FrCuNiF$_{6}$ (Imma) by r2SCAN+U -> density of states at the Fermi level 0.081 per eV per atom
PbGe(BO$_{3}$)$_{2}$ (R$\bar{3}$) by HSE06 -> theoretical lowest direct bandgap 6.04 eV, theoretical E$_{g}$^SOC 5.18 eV, theoretical smallest same-k valence-to-conduction gap with SOC 5.46 eV
ScCuAuAl (F$\bar{4}$3m), 197Au Mössbauer spectrum by r²SCAN -> nuclear quadrupole splitting of Au 0.00 mm/s
AgSnAsTe$_{3}$ (P2$_{1}$/m), 119Sn Mössbauer spectrum by r2SCAN+rVV10 -> Sn isomer shift relative to CaSnO$_{3}$ or SnO$_{2}$ 3.45 mm/s, nuclear quadrupole splitting of Sn -0.62 mm/s, electric field gradient (EFG) V$_{zz}$ at tin nuclei 7.52 ×10²¹ V/m², Sn-site field-gradient asymmetry parameter 0.07
Sr2Pt2Sn3 (C2/m) by r²SCAN -> width of the energy range where the principal components of Re ε differ in sign 0.00 eV, mean imaginary part of the interband dielectric function from 800 to 2500 nm 36
KLiBaZnF$_{6}$ (F$\bar{4}$3m) by r²SCAN -> energy above the ground-state hull 0.0 meV atom⁻¹, energy of cohesion 4.44 eV atom⁻¹, crystallographic density D$_{x}$ 4.62 g/cc
elpasolite caesium silver bismuth bromide, P = 2 GPa by PET-OMAD-S (machine-learned potential) -> cell volume per atom 32.8 Å³ per atom
Mg(OH)2 on Sb2Te3 by r2SCAN+rVV10 with HSE06 band edges (remark: this method failed a lab check: barrier for holes) -> valence band lineup (Sb$_{2}$Te$_{3}$ measured from Mg(OH)$_{2}$) 0.575 eV
Y2MgRhO6 (P21/c) by r²SCAN -> electron effective mass along the b axis 7.3 m_0, effective mass m$_{n}$* for electrons 8° away from the c axis 14 m_0
a-Al$_{18.6}$Hf$_{17.9}$O$_{63.6}$ by r2SCAN+rVV10 (remark: a learned potential made the glass) -> harmonic heat capacity at 100 K 0.134 J/(g K), harmonic heat capacity at 150 K 0.212 J/(g K), harmonic heat capacity at 200 K 0.279 J/(g K), harmonic heat capacity at 250 K 0.332 J/(g K), harmonic heat capacity at 300 K 0.372 J/(g K), harmonic heat capacity at 400 K 0.426 J/(g K)
Sc$_{3}$AlO (Cmmm) by r²SCAN -> density of states at the Fermi level 0.49 per eV per atom
Sr$_{3}$Ga$_{3}$Al$_{2}$ (Cmcm) by r²SCAN -> imaginary dielectric function ε$_{2}$ (interband only) at 0.5 eV 28, imaginary dielectric function ε$_{2}$ (interband only) at 0.75 eV 22, imaginary dielectric function ε$_{2}$ (interband only) at 1 eV 20, imaginary dielectric function ε$_{2}$ (interband only) at 1.25 eV 25, imaginary dielectric function ε$_{2}$ (interband only) at 1.5 eV 23, imaginary dielectric function ε$_{2}$ (interband only) at 2 eV 25
C$_{4}$H$_{3}$KN$_{2}$O$_{4}$ (C2/c) by r2SCAN+rVV10 -> energy above the ground-state hull 446 meV atom⁻¹, energy of cohesion 4.78 eV atom⁻¹, crystallographic density D$_{x}$ 1.95 g/cc
NpIn$_{3}$ (Pm$\bar{3}$m) by r²SCAN -> modulus of the Np atomic spin moment with SO coupling 3.66 μB
Na2Ga2GeS6 (Fdd2), on the r2SCAN structure by B3LYP -> theoretical lowest direct bandgap 4.11 eV; vs expt.: band gap 3.29 eV (orthorhombic)
As2Se2S (R-3m), holes by HSE06 + SOC -> Seebeck coefficient α for a doping density of 1e+18/cm³ at 900 K 443 μV/K, Seebeck coefficient α for a doping density of 1e+19/cm³ at 900 K 508 μV/K, Seebeck coefficient α for a doping density of 1e+20/cm³ at 900 K 317 μV/K, Seebeck coefficient α for a doping density of 1e+21/cm³ at 900 K 138 μV/K
PrAlO$_{3}$ (praseodymium orthoaluminate) (R$\bar{3}$c) by r²SCAN -> formation energy per atom -3.56 eV atom⁻¹
GaAl$_{2}$BP$_{4}$ (Pmm2), P = 4.5 GPa by RS-DDH -> theoretical smallest valence-to-conduction band gap at the same k-point 1.489 eV
germanium(100) [Fd$\bar{3}$m] on top of BaHfN$_{2}$(001) [P4/nmm] by r2SCAN+rVV10 with HSE06 band edges -> valence band lineup (Ge measured from BaHfN$_{2}$) 2.05 eV, conduction band lineup (Ge measured from BaHfN$_{2}$) 0.575 eV
LuGaSe2 (R-3m) by r2SCAN+rVV10 shifted to the HSE06 gap -> theoretical energy difference ΔE (absorption onset minus band gap) 1.61 eV, energy at which direct absorption first reaches 10 per micrometre 3.15 eV, direct-transition absorption coefficient α(589 nm) 0.24 per μm, photovoltaic efficiency limit of a 0.5 μm film from direct optical transitions 4.4 %
Cu$_{3}$V$_{4}$Se$_{8}$ (Cm) by r²SCAN -> magnetic polarization J 0.28 T, spin polarization of the density of states at the Fermi level 68 %
Na$_{3}$LiSe$_{2}$ (P$\bar{4}$m2) by PBEsol -> total (electronic + ionic) dielectric constant 8.6
TiRh$_{4}$Zn$_{2}$In (P4/mmm) by r²SCAN -> mean atoms-in-molecules (AIM) charge on Ti 1.56 e, mean atoms-in-molecules (AIM) charge on Rh -0.75 e, mean atoms-in-molecules (AIM) charge on Zn 0.38 e, mean atoms-in-molecules (AIM) charge on In 0.68 e
CaNiPt$_{3}$B (Cmmm) by r²SCAN -> modulus of the Ni atomic spin moment with SO coupling 0.74 μB
Zr$_{3}$NbN (Pm$\bar{3}$m) by revTPSS -> mean density of states in a window of roughly ±0.2 eV centred on E$_{F}$ 0.590 states/eV per atom
CsSrInBr$_{6}$ (P312) by r2SCAN+rVV10 -> shortest In–Br bond length 2.70 Å, shortest Sr–Br bond length 3.03 Å, shortest Cs–Br bond length 3.56 Å
AcCuZr2N4 (Cmcm) by r2SCAN + SOC -> spin-orbit-induced spin splitting in the valence band 0.00 meV, VB spin-splitting coefficient α 0.00 eV Å, spin splitting of the conduction band 0.00 meV, spin-splitting strength α in the conduction band 0.00 eV Å
Ba$_{3}$In$_{2}$PuO$_{9}$ (P$\bar{3}$m1) by r2SCAN shifted to the HSE06 gap -> theoretical energy difference ΔE (absorption onset minus band gap) 0.15 eV, energy at which direct absorption first reaches 10 per micrometre 3.83 eV, direct-transition absorption coefficient α(589 nm) 0.00 per μm, photovoltaic efficiency limit of a 0.5 μm film from direct optical transitions 5.7 %
MgRh$_{2}$Se$_{4}$ (Fd$\bar{3}$m) by r²SCAN -> modulus of rigidity (G) 31.5 GPa, modulus of elasticity 84.5 GPa, Poisson's coefficient ν 0.34, crystallographic density D$_{x}$ 6.06 g/cc, B 88.4 GPa, universal elastic anisotropy (A$_{U}$) 0.43
BaGa$_{2}$SiO$_{6}$ (C2/c) by r²SCAN -> theoretical VBM–CBM gap 3.58 eV
Mg$_{2}$CuIn (I4/mmm) by r²SCAN -> cell volume per atom 18.7 Å³ per atom
NiCuAl (Cmcm) by r²SCAN -> Cu NQCC (absolute value) 4.80 MHz, highest nuclear quadrupole resonance frequency of copper 2.45 MHz, electric field gradient (EFG) V$_{zz}$ at aluminum nuclei 0.50 ×10²¹ V/m², Al-site field-gradient asymmetry parameter 0.56, Al NQCC (absolute value) 1.79 MHz, highest nuclear quadrupole resonance frequency of aluminum 0.508 MHz